{"compound": "Ti₂Nb₃", "space_group": "C2/m", "method": "PBE", "E_f [eV atom⁻¹]": 0.06}
{"compound": "CaSc₃O₄", "space_group": "Pm3̄m", "method": "r2SCAN", "E_f [eV atom⁻¹]": -3.08}
{"compound": "HfWCN", "space_group": "P3m1", "method": "PET-OMAD-S (machine-learned potential)", "E_f [eV atom⁻¹]": -0.73}
{"compound": "1T-Nb2CS2", "space_group": "P-3m1", "method": "r2SCAN+rVV10", "E_f [eV atom⁻¹]": -1.05}
{"compound": "LaRhP", "space_group": "P6₃/mmc", "method": "r2SCAN", "E_f [eV atom⁻¹]": -1.38}
{"compound": "Ta₃ReTc₂", "space_group": "P4/mmm", "method": "r2SCAN", "E_f [eV atom⁻¹]": -0.56}
{"compound": "Sn₂PbSeTe₂", "space_group": "P3m1", "method": "rSCAN", "remark": "doubtful: it includes the strain energy of another functional's geometry", "E_f [eV atom⁻¹]": -0.38}
{"compound": "TlWSbO6", "space_group": "Ima2", "method": "r2SCAN", "E_f [eV atom⁻¹]": -1.83}
{"compound": "BaSeS", "space_group": "P1̄", "method": "r2SCAN+rVV10", "E_f [eV atom⁻¹]": -1.66}
{"compound": "TiNi₂Be₃", "space_group": "P6/mmm", "method": "r2SCAN", "E_f [eV atom⁻¹]": -0.41}
{"compound": "LiPtSi", "space_group": "P4/nmm", "method": "PBE", "E_f [eV atom⁻¹]": -0.56}
{"compound": "Sc₂OsB", "space_group": "R3̄m", "method": "r2SCAN", "E_f [eV atom⁻¹]": 0.03}